Ti2Si3 [Fmmm] by DFT (r2SCAN) -> energy above hull 98 meV/atom, cohesive energy 5.22 eV/atom, states at Fermi level 0.21 per eV per atom, unenhanced Sommerfeld coefficient 2.50 mJ/(mol K²), density 4.08 g/cm³
AgInAlSe4 [I-4] by r²SCAN+rVV10 -> energy above hull 104 meV/atom, cohesive energy 3.45 eV/atom, states at Fermi level 0.89 per eV per atom, unenhanced Sommerfeld coefficient 14.70 mJ/(mol K²), density 5.14 g/cm³